| compound | symmetry | case | theory | result |
|---|---|---|---|---|
| Al3InP2Sb2 | R3m, #160 | (0001) biaxial strain, ε = +1.5% | optB88-vdW | E(ε) − E(0) 4.610 meV per atom; average in-plane stress (tensile positive) 1.770 GPa |
| theta-Al2O3 | C2/m | +0.8% uniaxial strain along [100] | r2SCAN meta-GGA | E(ε) − E(0) 0.351 meV per atom; applied uniaxial stress (σ > 0 for tension) 1.733 GPa |